Computed values

Zr$_2$Ni$_3$P$_3$ [Pnma, orthorhombic]; PBEsol; resistivity rise at 300 K 0.39 % per K; resistivity at 77 K 9.3 μΩ cm; resistivity of 8nm wire along best of three axes at 300 K 84 μΩ cm; current weighted mean free path at 300 K 3.6 nm; Drude lifetime at 300 K 12 fs; electronic thermal conductivity by Wiedemann Franz at 300 K 9.4 W/(m K)